Calculated properties

When orthorhombic strontium hydroxide (Sr(OH)2) (Pnma) is calculated with PET-OMat (a learned potential that was trained on PBE), at its own relaxed structure and not DFT's, the unit cell volume is 242.4 Å³ and the number of atoms in the cell is 20.
When monoclinic AlB4N4P (Cm) is calculated with rev-vdW-DF2, the unit cell volume (Z = 2) is 225.1 Å³ and the volume per atom is 11.26 Å³.
We ran HSE06 on Ag2Pd3Zn (P4/mmm) and found that its volume of the unit cell (Z = 1) is 93.57 Å³.
We ran PBE on scheelite-type lutetium orthovanadate (I4_1/a) and found that its unit-cell volume is 279.8 Å³ and its number of atoms in the cell is 24.
We ran HSE06 on MgNiO2 (P4/m) and found that its cell volume (Z = 5) is 183.0 Å³.
We ran PBE on trigonal Ga3As2Sb (P3m1) and found that its conventional cell volume (Z = 1) is 155.0 Å³.
We ran N12 on cubic Ti3TaC (Pm-3m) and found that its conventional cell volume (5 atoms) is 72.44 Å³ and its volume per atom is 14.49 Å³.
We ran r2SCAN on Ba3AgPb3 (C2/m) and found that its volume of the unit cell is 1050 Å³, its number of atoms in the cell is 28 and its volume per atom is 37.51 Å³.
When rhombohedral SrB2PtO6 (R-3) is calculated with PBEsol, the unit cell volume (hexagonal axes, 30 atoms) is 342.6 Å³.
When Co2PtNi8 (C2/m) is calculated with EAM (force field), the unit-cell volume is 244.2 Å³ and the number of formula units Z is 2.
We ran PET-OMAD-S (machine-learned potential) on Ti5S4 (I4/m) and found that its unit cell volume (18 atoms) is 286.7 Å³.
We ran rev-vdW-DF2 on cubic YGa3 (Pm-3m) and found that its volume of the unit cell (4 atoms) is 77.97 Å³.
We ran SevenNet-0 (machine-learned potential) on rhombohedral Cu2Al3 (R-3m) and found that its cell volume V (hexagonal axes) is 213.4 Å³ and its number of atoms in the cell is 15.
When InGa2PSb2 (I-4m2) is calculated with PBEsol, the unit cell volume (12 atoms) is 328.2 Å³.
When monoclinic Sc2Ga2SiO8 (C2/m) is calculated with PBEsol, the conventional cell volume (Z = 2) is 276.3 Å³ and the volume per atom is 10.63 Å³.
We ran HISS on BaCaSi4 (C2221) and found that its unit-cell volume is 557.0 Å³ and its number of formula units Z is 4.